| compound | symmetry | method | result | experiment |
|---|---|---|---|---|
| C3H10Cu2N14 | P-1 | r²SCAN+rVV10 shifted to the HSE06 gap | refractive index at 589 nm in a direction 48° from the a axis 1.67; 589 nm refractive index for polarization 19° off the c-axis 2.09; refractive index at 589 nm in a direction 42° from the a axis 2.19 | - |
| BaNbO6SrY | P-1 | r²SCAN shifted to the HSE06 gap | principal refractive index at 589 nm (37° from b) 2.07; 589 nm refractive index for polarization 12° off the c-axis 2.07; refractive index at 589 nm in a direction 35° from the a axis 2.09 | - |
| NiMnSc2O6 (nickel manganese scandium oxide) | P2_1/c | r²SCAN+U shifted to the HSE06 gap | 589 nm refractive index for polarization 11° off the c-axis 2.41; refractive index at 589 nm in a direction 23° from the a axis 2.46; index of refraction for b-polarized light (589 nm) 2.50 | - |
| BiF3 (bismuth(III) fluoride) | Cmcm | r²SCAN shifted to the HSE06 gap | na(589 nm) 1.88; index of refraction for b-polarized light (589 nm) 1.84; refractive index for 589 nm light polarised parallel to the c-axis 1.86 | BiF3 (phase not stated): refractive index 1.74 (at 589 nm) |
| Ba2MgBiAs (barium magnesium bismuth arsenide) | Cmc2_1 | r²SCAN+rVV10 shifted to the HSE06 gap | na(589 nm) 3.48; index of refraction for b-polarized light (589 nm) 4.02; refractive index for 589 nm light polarised parallel to the c-axis 4.18 | - |
| BaP10Si7 | P1 | r²SCAN shifted to the HSE06 gap | index of refraction at 589 nm approximately perpendicular to the bc-plane 3.50; 589 nm refractive index for polarization 32° off the c-axis 3.59; principal refractive index at 589 nm (15° from b) 3.63 | - |
| AgBiF2S | Cmcm | r²SCAN shifted to the HSE06 gap | na(589 nm) 2.37; index of refraction for b-polarized light (589 nm) 2.42; refractive index for 589 nm light polarised parallel to the c-axis 2.18 | - |
| BiWO4F | C2/m | r²SCAN shifted to the HSE06 gap | 589 nm refractive index for polarization 31° off the c-axis 1.93; index of refraction for b-polarized light (589 nm) 1.94; refractive index at 589 nm in a direction 49° from the a axis 1.94 | - |
| AcIn2PuTe4 | P2/m | r²SCAN+rVV10 shifted to the HSE06 gap | index of refraction for b-polarized light (589 nm) 3.20; refractive index at 589 nm in a direction 6° from the a axis 3.26; refractive index n for 589 nm light polarised almost normal to the a–b plane 3.37 | - |
| Br5ClOs | P-1 | r²SCAN+rVV10 shifted to the HSE06 gap | refractive index n for 589 nm light polarised almost normal to the a–b plane 2.45; refractive index at 589 nm in a direction 14° from the a axis 2.90; principal refractive index at 589 nm (10° from b) 4.27 | - |
| Rb4MgCdSn2 intermetallic | C2/m | r²SCAN shifted to the HSE06 gap | refractive index at 589 nm in a direction 16° from the a axis 3.70; index of refraction for b-polarized light (589 nm) 2.50; 589 nm refractive index for polarization 16° off the c-axis 4.02 | - |
| MgCoSi2O6 | C2/c | r²SCAN+U shifted to the HSE06 gap | 589 nm refractive index for polarization 29° off the c-axis 1.69; index of refraction for b-polarized light (589 nm) 1.70; refractive index at 589 nm in a direction 51° from the a axis 1.70 | - |
| CsK2Bi2Br9 (cesium potassium bismuth bromide) | P321 | r²SCAN+rVV10 shifted to the HSE06 gap | real part of the refractive index at 589 nm with the electric field perpendicular to c 2.18; refractive index for 589 nm light polarised parallel to the c-axis 2.21 | - |
| ZnSc2S4 | Pnma | r²SCAN shifted to the HSE06 gap | na(589 nm) 2.72; index of refraction for b-polarized light (589 nm) 2.73; refractive index for 589 nm light polarised parallel to the c-axis 2.72 | - |
| P2Rb4S6 | P2_1/c | r²SCAN+rVV10 shifted to the HSE06 gap | refractive index at 589 nm in a direction 9° from the a axis 1.96; refractive index n for 589 nm light polarised almost normal to the a–b plane 2.01; index of refraction for b-polarized light (589 nm) 2.03 | - |
| CrCsP2S7 | C2 | r²SCAN shifted to the HSE06 gap | index of refraction at 589 nm for light polarized perpendicular to the ab-plane 2.15; index of refraction for b-polarized light (589 nm) 2.33; na(589 nm) 2.39 | - |
| PbLu2Se4 (lead lutetium selenide) | Pnma | r²SCAN+rVV10 shifted to the HSE06 gap | na(589 nm) 3.13; index of refraction for b-polarized light (589 nm) 3.12; refractive index for 589 nm light polarised parallel to the c-axis 3.14 | - |
| La3AcZr4O14 (lanthanum actinium zirconium oxide) | R-3m | r²SCAN shifted to the HSE06 gap | real part of the refractive index at 589 nm with the electric field perpendicular to c 2.07; refractive index for 589 nm light polarised parallel to the c-axis 2.06 | - |
| BaBrPSr | R3m | r²SCAN+rVV10 shifted to the HSE06 gap | real part of the refractive index at 589 nm with the electric field perpendicular to c 2.77; refractive index for 589 nm light polarised parallel to the c-axis 2.56 | - |
| Rb2HgBrCl3 | Immm | r²SCAN+rVV10 shifted to the HSE06 gap | na(589 nm) 1.84; index of refraction for b-polarized light (589 nm) 1.91; refractive index for 589 nm light polarised parallel to the c-axis 1.81 | - |
| KMnBi | P4/nmm | r²SCAN+rVV10 shifted to the HSE06 gap | real part of the refractive index at 589 nm with the electric field perpendicular to c 3.89; refractive index for 589 nm light polarised parallel to the c-axis 3.56 | - |
| AsSb3Se6 | P2_1/m | r²SCAN+rVV10 shifted to the HSE06 gap | index of refraction for b-polarized light (589 nm) 4.47; refractive index for 589 nm light polarised parallel to the c-axis 4.04; index of refraction for 589 nm light polarized perpendicular to the bc-plane 4.93 | - |
| K2ReF6 (dipotassium hexafluororhenate) | P4_2/mnm | r²SCAN shifted to the HSE06 gap | real part of the refractive index at 589 nm with the electric field perpendicular to c 1.44; refractive index for 589 nm light polarised parallel to the c-axis 1.45 | - |
| B4GdO12Sc3 | P-1 | r²SCAN shifted to the HSE06 gap | principal refractive index at 589 nm (29° from b) 1.79; refractive index at 589 nm in a direction 7° from the a axis 1.85; 589 nm refractive index for polarization 45° off the c-axis 1.86 | - |
| Ca6N2Se3 | R-3c | r²SCAN shifted to the HSE06 gap | real part of the refractive index at 589 nm with the electric field perpendicular to c 2.46; refractive index for 589 nm light polarised parallel to the c-axis 2.42 | - |
| BaB2O4 (barium metaborate) | Pbcn | r²SCAN shifted to the HSE06 gap | na(589 nm) 1.67; index of refraction for b-polarized light (589 nm) 1.64; refractive index for 589 nm light polarised parallel to the c-axis 1.58 | BaB2O4 (R3c): refractive index 1.6705 (single crystal, at 589.3 nm, in the basal plane); BaB2O4 (β, R3c): refractive index 1.5555 (at 500 nm, along c, 298 K) |
| Sr2AuRhO6 | C2/m | r²SCAN shifted to the HSE06 gap | 589 nm refractive index for polarization 31° off the c-axis 2.35; index of refraction for b-polarized light (589 nm) 2.56; refractive index at 589 nm in a direction 53° from the a axis 3.35 | - |
| TiOF (titanium(III) oxyfluoride) | P2/m | r²SCAN+U shifted to the HSE06 gap | refractive index for 589 nm light polarised parallel to the c-axis 2.13; na(589 nm) 3.25; index of refraction for b-polarized light (589 nm) 3.97 | - |
| MgO6SnTe | P-31c | r²SCAN shifted to the HSE06 gap | real part of the refractive index at 589 nm with the electric field perpendicular to c 1.91; refractive index for 589 nm light polarised parallel to the c-axis 1.83 | - |
| FFeNaO4P | C2/c | r²SCAN+U shifted to the HSE06 gap | 589 nm refractive index for polarization 8° off the c-axis 1.70; index of refraction for b-polarized light (589 nm) 1.80; index of refraction at 589 nm approximately perpendicular to the bc-plane 1.82 | - |
| Mg3ZrTi2N6 (magnesium zirconium titanium nitride) | C2/m | r²SCAN shifted to the HSE06 gap | index of refraction at 589 nm for light polarized perpendicular to the ab-plane 2.91; index of refraction for b-polarized light (589 nm) 3.37; na(589 nm) 3.37 | - |
| TlTbS2 | R-3m | r²SCAN+rVV10 shifted to the HSE06 gap | real part of the refractive index at 589 nm with the electric field perpendicular to c 2.73; refractive index for 589 nm light polarised parallel to the c-axis 2.82 | - |